orthorhombic Pd₃S [Cmcm]; DFT (r2SCAN); unit-cell parameter a 7.358 angstrom; cell parameter along the b axis 5.354 angstrom; cell length c 6.406 angstrom; crystal density 9.246 g/cm3; mean nearest-neighbor separation 2.321 angstrom; shortest Pd nearest-neighbour distance 2.301 angstrom; vs experiment: Pd3S (orthorhombic high-temperature phase, Ama2): density = 9.58 g/cm³ (quenched, direct density measurement)
SrCu2In [R-3m]; DFT (r2SCAN); CIE 1976 lightness 79; CIE a* 5; yellowness (b*) 8; C* (CIELAB color) 10
tetragonal Mg₂SnGeP₄ [I-4], electron carriers; r²SCAN + SOC; Seebeck coefficient S at T = 900 K and doping concentration 1e+18 cm⁻³ -724 uV/K; Seebeck coefficient S at T = 900 K and doping concentration 1e+19 cm⁻³ -526 uV/K; Seebeck coefficient S at T = 900 K and doping concentration 1e+20 cm⁻³ -331 uV/K; Seebeck coefficient S at T = 900 K and doping concentration 1e+21 cm⁻³ -158 uV/K
orthorhombic ScIr₂Sn₂ [Pmmn]; DFT (r2SCAN); density of states at the Fermi energy including spin-orbit interaction 0.28 per eV per atom